Computed values

formula, space group, theory, result
Cs2TeI6, Fm-3m, r2SCAN, volume of the conventional unit cell 1684 Å³; number of formula units Z 4; volume per atom 46.78 Å³
naquite (FeSi), -, PET-MAD-S 1.6 (machine-learned potential), unit cell volume (Z = 4) 85.69 Å³
TaNbMoP3, Cm, PET-OMat-S (machine-learned potential), cell volume 186.5 Å³; number of formula units Z 2
wurtz-stannite AgCd2GaS4, -, r2SCAN, volume of the conventional unit cell (16 atoms) 375.2 Å³
mercury indium lead bromide (HgIn2PbBr4), C2/m, PBEsol, unit cell volume (16 atoms) 499.2 Å³
Pb3Zn2Se2Te3, R3m, PBEsol, cell volume (hexagonal axes) 1016 Å³; number of formula units Z 3; volume per atom 33.88 Å³
cesium cadmium arsenide (CsCdAs), C2/m, PBEsol, cell volume 420.4 Å³; number of formula units Z 4
calcium ruthenium zinc oxide (Ca2RuZnO6), I4/m, HSE06, unit cell volume (Z = 2) 227.9 Å³
chalcopyrite CuAlS2, -, SevenNet-0 (machine-learned potential), volume of the conventional unit cell 299.1 Å³; number of formula units Z 4
sodium zirconium oxide (Na2ZrO3), C2/c, r2SCAN, unit-cell volume (Z = 4) 357.8 Å³
Sc5Co4Cu, P4/mmm, PET-OMat-S (machine-learned potential), cell volume V (10 atoms) 156.2 Å³
aluminum tantalum oxide (AlTaO4), Cmmm, MACE-MPA-0 (machine-learned potential), unit cell volume (Z = 2) 127.4 Å³